First-principles data

crystal; symmetry; case; method; remark; calculated energy gap [eV]; measured
intermetallic MnRuNiAl; F4̄3m; +1.5% uniaxial strain along [001]; HSE; -; 0.00; -
4H-ZnS; -; +4.5% shear strain between [1-100] and [11-20]; B3PW91; -; 3.61; unstrained ZnS (4H, P63mc): band gap = 3.85 eV
copper cobalt tin sulfide (CuCoSnS₄); Imma; -; r²SCAN; -; 0.57; -
intermetallic IrPtAg₂Al₄; P4mm; +1.5% uniaxial strain along [100]; DFT-LDA; -; 0.00; -
sodium yttrium plutonium bromide (NaYPuBr₆); P3̄1c; -; HSE; -; 1.44; -
Sr2ScRuO6; Fm-3m; -; r²SCAN; -; 0.62; -
Ca2Ag3USe6; C2/m; -; HSE; -; 1.51; -
intermetallic Ti₆Nb₃FeRu₂; Cmmm; -4.5% uniaxial strain along [100], other dimensions held; HSE; -; 0.00; -
Na3Li(NO3)4; R32; -; HSE; -; 5.02; -
RuPS; P2₁/c; -; GW (G0W0 from r2SCAN); -; 1.03; -
gallium telluride (GaTe); R3m; -; HSE06+D3; -; 0.63; GaTe (layered, C2/m): band gap = 1.8 eV (0 K)
scandium cobalt carbide (ScCoC₂); P4/nmm; (100) face, 5.0 Å film; DFT-LDA; -; 0.00; -
intermetallic Mg₂CuAu₄; I4/mmm; -; r²SCAN; -; 0.00; -
calcium cobalt nickel phosphide (Ca₂CoNi₃P₄); P4̄m2; -; HSE; -; 0.00; -
Ba₂GeTeSe₅; Cmc2₁; -; HSE; -; 0.00; -
Ir₂Ni₂Cu₂AlGa₅; I4mm; at 16 GPa; GGA-PBEsol; -; 0.00; -
Pb₃PtS₇Te; R3m; -; HSE; -; 0.99; -
La2Al3Ge; P-6m2; on the lattice of Sr2Al3Ge; TASK; -; 0.00; -
yttrium hafnium niobium oxide (YHf₂NbO₈); I4̄; on the lattice of ScHf2NbO8; TPSSh; -; 4.54; -
Sr₃Si₀.₅Ge₀.₅O; Pnma; random substitutional alloy; HSE; -; 0.70; -
C₆H₁₀CdN₄O₈S₂; P2₁/c; -; HSE; -; 5.97; -
Eu₂SiN₂O₂; P3̄m1; at 2 GPa; HSE; doubtful; 1.49; -
BaSbTe₃; P2₁2₁2₁; -; HSE; -; 0.66; -
Y11Pd4Al9; Cmmm; -; r²SCAN; -; 0.00; -
hafnium tin sulfide (HfSn₂S₆); P3̄m1; on the lattice of HfSn2Se6; r2SCAN+rVV10; -; 1.50; -
lutetium bromide (Lu₂Br₅); P2₁/m; +3% uniaxial strain along [010]; r2SCAN+D3(BJ); -; 0.00; -
intermetallic HfRh₂Ir; P4/mmm; -; r²SCAN; -; 0.00; -
WV₂S₄Se₂; P3m1; -; BEEF-vdW; -; 0.00; -
Mg₂HF₃; Amm2; -; HSE; -; 7.29; -
Ga3ZrCl7; Cm; -; HSE; -; 3.11; -
thallium gadolinium bromide (Tl₃GdBr₆); C2; -; HSE; -; 3.90; -
chromium molybdenum fluoride (CrMoF₇); C2; -; HSE06+D3; -; 2.69; -